DFT results

| Compound | Space group | Case | Method | Remark | Result |
|---|---|---|---|---|---|
| GaSb (gallium(III) antimonide) | - | gallium on the antimony site neighboring an antimony vacancy | HSE06 | Ga_Sb–v_Sb(0) may not be converged; Ga_Sb–v_Sb can rearrange into a lower defect; Ga_Sb(0) may not be converged; v_Sb can rearrange into a lower defect | binding energy Eb for Fermi energy at the valence band edge (> 0 is attractive) 0.42 eV; binding energy Eb for neutral defects (> 0 is attractive) 0.93 eV |
| tetragonal LaCuOS (001) with a cubic CaS (100) overlayer, lattice match 3 | - | - | r2SCAN+rVV10 with HSE06 band edges | - | ΔEv (CaS relative to LaCuOS) -1.43 eV; ΔEc (CaS relative to LaCuOS) -0.886 eV |
| non-crystalline Zr67Ti33 | - | - | r2SCAN | a learned potential made the glass; some cells are partly ordered; not converged | thermopower S at room temperature 3.2 μV/K |
| Fe3NiSi4 | R3 | - | PBEsol | - | cell parameter a 6.228 Å; c lattice constant 7.713 Å; mass per unit volume 6.510 g/cm³; average distance from each atom to its closest neighbor 2.279 Å; smallest first-neighbour distance of iron 2.266 Å; maximum first-shell bond length around iron 2.739 Å |
| SrZr4(PO4)6 | R-3 | strontium interstitial, growth conditions most conducive to defect formation | r2SCAN with HSE06 band edges | further charges may be stable | defect formation energy at mid-gap -1.01 eV |
| Y6BiAs3Se2 | C2/m | - | r2SCAN+rVV10 | - | interband ε2 at 0.5 eV 4.8; interband ε2 at 0.75 eV 1.6; interband ε2 at 1 eV 2.1; interband ε2 at 1.25 eV 2.2; interband ε2 at 1.5 eV 3.0; interband ε2 at 2 eV 4.6 |
| Sm4Pd10In21 | C2/m | - | r2SCAN | - | ħω_p (intraband, unscreened) 3.46 eV; minimum unscreened ħω_p over polarizations 1.97 eV; energy of the lowest-lying plasmon 12.17 eV; localized surface plasmon resonance quality factor −ε1/ε2 at 633 nm 0.16; solar absorptance of an opaque sample 37 %; T_vis of a 10 nm film 19 % |
| ZnAl | R-3m | - | r2SCAN | - | cell volume per atom 15.2 A^3/atom |
| Er3BeCrS7 | P63 | - | r2SCAN | - | F_vib(50 K) 43 meV/atom; F_vib(100 K) 40 meV/atom; F_vib(200 K) 25 meV/atom; F_vib(298 K) 0.0 meV/atom; F_vib(600 K) -116 meV/atom; F_vib(1000 K) -328 meV/atom |
| Zr2CSb | P63/mmc | - | r2SCAN | - | mean energy of the filled antimony 5p states measured from the Fermi level -3.31 eV |
| 40.8Al2O3-31SiO2-28.2SrO glass (mol%) | - | - | r2SCAN+rVV10 | a learned potential made the glass | harmonic phonon specific heat at 100 K 0.246 J/(g K); harmonic phonon specific heat at 150 K 0.378 J/(g K); harmonic phonon specific heat at 200 K 0.488 J/(g K); harmonic phonon specific heat at 250 K 0.578 J/(g K); harmonic phonon specific heat at room temperature 0.651 J/(g K); harmonic phonon specific heat at 400 K 0.755 J/(g K) |
| SrS2 (strontium disulfide) | C2/c | - | r2SCAN+rVV10 | - | single-crystal elastic constant C44 33.4 GPa; single-crystal elastic constant C55 15.8 GPa; single-crystal elastic constant C66 21.8 GPa; single-crystal elastic constant C15 0.0 GPa; single-crystal elastic constant C25 5.7 GPa; single-crystal elastic constant C35 2.1 GPa |